Calculated properties

Calculations on Sr3CaAu4 (Im-3m) with r2SCAN meta-GGA yield a shear modulus of 19.9 GPa, a Young's modulus of 52.2 GPa, a Poisson ratio of 0.31, a density of 8.52 g/cm³, a hydrostatic bulk modulus of 46.0 GPa and a universal anisotropy index of 0.00.

Calculations on Y6SeO12 (R-3) with r2SCAN meta-GGA yield a shear modulus of 74.2 GPa, a Young's modulus of 192 GPa, a Poisson ratio of 0.29, a density of 5.33 g/cm³, a hydrostatic bulk modulus of 156 GPa and a universal anisotropy index of 0.07.

Calculations on IrVO5 (Pnma) with r2SCAN+U yield a shear modulus of 50 GPa and a Young's modulus of 128 GPa.

With r2SCAN meta-GGA, we obtain for Hf3Co2Si3 (Cmcm) a shear modulus of 112 GPa, a Young's modulus of 278 GPa, a Poisson ratio of 0.24, a density of 10.2 g/cm³, a hydrostatic bulk modulus of 178 GPa and a universal anisotropy index of 0.21.

Calculations on Cu4MnCl6F (F-43m) with r2SCAN+U yield a shear modulus of 8.7 GPa, a Young's modulus of 24.6 GPa, a Poisson ratio of 0.41, a density of 3.35 g/cm³, a hydrostatic bulk modulus of 44.8 GPa and a universal anisotropy index of 2.2.

Calculations on Pd4P (I41/a) with r2SCAN meta-GGA yield a shear modulus of 37.7 GPa, a Young's modulus of 105 GPa, a Poisson ratio of 0.39, a density of 10.2 g/cm³, a hydrostatic bulk modulus of 164 GPa and a universal anisotropy index of 1.5. Measurements on Pd4P (amorphous) find a shear modulus of 28.2 GPa, a Young's modulus of 80.5 GPa, a Poisson's ratio of 0.416, a density of 10.22 g/cm³ and a bulk modulus of 160 GPa.

Calculations on Zr3Pd4P3 (Pnma) with r2SCAN meta-GGA yield a shear modulus of 75.6 GPa, a Young's modulus of 199 GPa, a Poisson ratio of 0.31, a density of 8.32 g/cm³, a hydrostatic bulk modulus of 178 GPa and a universal anisotropy index of 0.23.

Calculations on KTe2F9 (P-1) with r2SCAN+rVV10 yield a shear modulus of 11.6 GPa, a Young's modulus of 30.2 GPa, a Poisson ratio of 0.30, a density of 4.21 g/cm³, a hydrostatic bulk modulus of 23.9 GPa and a universal anisotropy index of 0.78.

Calculations on Ni(BF4)F (C2/c) with r2SCAN+U yield a shear modulus of 23 GPa and a Young's modulus of 57 GPa.

With DFT (PBEsol), we obtain for LiTi4N5 (I4/m) a shear modulus of 200 GPa and a Young's modulus of 479 GPa.

Calculations on Mg3Si9B36C (R3m) with r2SCAN meta-GGA yield a shear modulus of 128 GPa and a Young's modulus of 306 GPa.

With r2SCAN meta-GGA, we obtain for Zr2V3Al (R-3m) a shear modulus of 48.5 GPa, a Young's modulus of 126 GPa, a Poisson ratio of 0.30, a density of 5.74 g/cm³, a hydrostatic bulk modulus of 103 GPa and a universal anisotropy index of 0.46.

Calculations on HfMo2 (Fd-3m) with r2SCAN+rVV10 yield a shear modulus of 73 GPa and a Young's modulus of 196 GPa.

Calculations on CdGe2As2 (R-3m) with r2SCAN+rVV10 yield a shear modulus of 26 GPa and a Young's modulus of 69 GPa.

Calculations on BaCuAgSb2 (P4/nmm) with r2SCAN+rVV10 yield a shear modulus of 28.5 GPa, a Young's modulus of 74.4 GPa, a Poisson ratio of 0.31, a density of 7.40 g/cm³, a hydrostatic bulk modulus of 63.9 GPa and a universal anisotropy index of 0.34.

With r2SCAN meta-GGA, we obtain for SrAl4O6 (P-31c) a shear modulus of 94 GPa and a Young's modulus of 231 GPa.

With r2SCAN meta-GGA, we obtain for MgPtCuGa (F-43m) a shear modulus of 31.7 GPa, a Young's modulus of 88.1 GPa, a Poisson ratio of 0.39, a density of 10.1 g/cm³, a hydrostatic bulk modulus of 135 GPa and a universal anisotropy index of 9.0.

With r2SCAN meta-GGA, we obtain for HfTiSi2O8 (I-4m2) a shear modulus of 114 GPa, a Young's modulus of 294 GPa, a Poisson ratio of 0.29, a density of 5.54 g/cm³, a hydrostatic bulk modulus of 234 GPa and a universal anisotropy index of 0.63.

Calculations on Tb2Ni5C3 (P4/mbm) with r2SCAN meta-GGA yield a shear modulus of 76.2 GPa, a Young's modulus of 199 GPa, a Poisson ratio of 0.31, a density of 8.45 g/cm³, a hydrostatic bulk modulus of 168 GPa and a universal anisotropy index of 0.62.

With r2SCAN meta-GGA, we obtain for Sc5O6 (C2/m) a shear modulus of 106 GPa, a Young's modulus of 262 GPa, a Poisson ratio of 0.24, a density of 4.19 g/cm³, a hydrostatic bulk modulus of 166 GPa and a universal anisotropy index of 0.20.

Calculations on Zn4SiO6 (P21) with r2SCAN meta-GGA yield a shear modulus of 38 GPa and a Young's modulus of 102 GPa.

With r2SCAN meta-GGA, we obtain for SrAuGa6 (P4/mmm) a shear modulus of 22.7 GPa, a Young's modulus of 61.3 GPa, a Poisson ratio of 0.35, a density of 7.24 g/cm³, a hydrostatic bulk modulus of 66.5 GPa and a universal anisotropy index of 0.46.

With r2SCAN meta-GGA, we obtain for tribarium tungstate (Ba3WO6) (P21/c) a shear modulus of 32.1 GPa, a Young's modulus of 87.2 GPa, a Poisson ratio of 0.36, a density of 6.77 g/cm³, a hydrostatic bulk modulus of 104 GPa and a universal anisotropy index of 1.6.

Calculations on Ca2Pt2In3Ge (Cm) with r2SCAN meta-GGA yield a shear modulus of 38.9 GPa, a Young's modulus of 100 GPa, a Poisson ratio of 0.29, a density of 8.52 g/cm³, a hydrostatic bulk modulus of 76.8 GPa and a universal anisotropy index of 0.60.

With r2SCAN meta-GGA, we obtain for Mn2VGa (Fm-3m) a shear modulus of 67.1 GPa, a Young's modulus of 165 GPa, a Poisson ratio of 0.23, a density of 6.91 g/cm³, a hydrostatic bulk modulus of 103 GPa and a universal anisotropy index of 2.1.

Calculations on Rb3MgH5 (I4/mcm) with r2SCAN meta-GGA yield a shear modulus of 10.2 GPa, a Young's modulus of 24.6 GPa, a Poisson ratio of 0.21, a density of 2.48 g/cm³, a hydrostatic bulk modulus of 14.0 GPa and a universal anisotropy index of 0.18.

Calculations on Y4MgPd5 (P4/mmm) with r2SCAN meta-GGA yield a shear modulus of 36.9 GPa, a Young's modulus of 98.1 GPa, a Poisson ratio of 0.33, a density of 7.44 g/cm³, a hydrostatic bulk modulus of 96.8 GPa and a universal anisotropy index of 0.07.

Calculations on NbGa3 (I4/mmm) with r2SCAN meta-GGA yield a shear modulus of 98 GPa and a Young's modulus of 238 GPa.

Calculations on CaV4O8 (Cm) with r2SCAN+U yield a shear modulus of 38.1 GPa, a Young's modulus of 95.5 GPa, a Poisson ratio of 0.25, a density of 4.25 g/cm³, a hydrostatic bulk modulus of 35.8 GPa and a universal anisotropy index of 6.5.

With r2SCAN+U, we obtain for CeFe3(BO3)4 (R32) a shear modulus of 56.7 GPa, a Young's modulus of 154 GPa, a Poisson ratio of 0.35, a density of 4.40 g/cm³, a hydrostatic bulk modulus of 166 GPa and a universal anisotropy index of 1.4.

With r2SCAN meta-GGA, we obtain for scandium(III) sulfide (Sc2S3) (Fddd) a shear modulus of 41.8 GPa, a Young's modulus of 102 GPa, a Poisson ratio of 0.22, a density of 2.89 g/cm³, a hydrostatic bulk modulus of 61.5 GPa and a universal anisotropy index of 0.11. Experiment gives Sc2S3 (Fddd) a density of 2.91 g/cm³.

Calculations on CaLaMgZn (P4mm) with r2SCAN meta-GGA yield a shear modulus of 15.6 GPa, a Young's modulus of 40.4 GPa, a Poisson ratio of 0.30, a density of 3.92 g/cm³, a hydrostatic bulk modulus of 33.4 GPa and a universal anisotropy index of 3.7.